Computed values

Formula & Symmetry & Theory & α$_{V}$/3 at 300 K [ppm/K] & Mean coefficient of linear thermal expansion from 300 to 1000 K [ppm/K] & Fully quasi-harmonic thermal expansion coefficient at 300 K [ppm/K] & Grüneisen parameter γ at 300 K & (∂P/∂T)_V at 300 K [MPa/K] & Zero-point lattice expansion ΔV/V [% of volume] \\
\hline
tetragonal CuAl$_{3}$P$_{2}$Se$_{2}$ & P$\bar{4}$m2, No. 115 & DFT (r2SCAN) & 5.9 & 6.7 & 6.0 & 0.82 & 1.4 & 0.49 \\